1. ZrW₂TaSi₈ (space group C222, orthorhombic): PET-OMat-S (machine-learned potential) unit cell volume 349.9 Å³, number of atoms in the cell 24
2. BaEuAg₂Se₂F₂ (space group P4mm, tetragonal): r²SCAN unit cell volume 168.9 Å³, number of formula units Z 1
3. ZrMnSi (space group Pnma, orthorhombic): r²SCAN unit cell volume 194.9 Å³, number of formula units Z 4, volume per atom 16.24 Å³
4. alpha-KrF₂: r2SCAN+D3(BJ) unit cell volume (Z = 2) 109.7 Å³
5. Na₄OCl₂ (space group I4/mmm, tetragonal): LDA unit cell volume 261.0 Å³, number of formula units Z 2
6. ordered Mg₀.₅Zn₀.₅Pt₃O₄ (space group Pm3̄, cubic): PBE unit cell volume (16 atoms) 193.0 Å³
7. Ti₃MoNi₂ (space group P4/mmm, tetragonal): PET-OMat-S (machine-learned potential) unit cell volume 86.22 Å³, number of atoms in the cell 6
8. W₆RhPt (space group P4/mmm, tetragonal): PBEsol unit cell volume 122.4 Å³, number of atoms in the cell 8
9. TaVC (space group P3m1, trigonal): PET-OMat-S (machine-learned potential) unit cell volume 187.3 Å³, number of atoms in the cell 15
10. BeGeP2 (space group I-42d): r2SCAN+rVV10 unit cell volume 277.6 Å³, number of formula units Z 4
11. ordered MgTe₀.₅Se₀.₅ (space group P4̄m2, tetragonal): MACE-MPA-0 (machine-learned potential) unit cell volume (4 atoms) 121.6 Å³
12. AgAlS₂ (space group P3m1, trigonal): r²SCAN unit cell volume 73.17 Å³, number of formula units Z 1